Formula & Space group & Method & Heat capacity C_v at 50 K [J/(mol K)] & Heat capacity C_v at 100 K [J/(mol K)] & Heat capacity C_v at 200 K [J/(mol K)] & Heat capacity C_v at 298 K [J/(mol K)] & Heat capacity C_v at 600 K [J/(mol K)] & Heat capacity C_v at 1000 K [J/(mol K)] & measured \\
\hline
yttrium iridium oxide (Y2IrO6) & P21/c, monoclinic & r²SCAN & 29.7 & 73.8 & 137.7 & 172.8 & 208.8 & 218.7 & - \\
orthorhombic CaZrO3 & Pnma & r²SCAN & 13.0 & 41.5 & 81.5 & 100.0 & 117.5 & 122.0 & heat capacity 23.88 cal/(mol K) (298 K) \\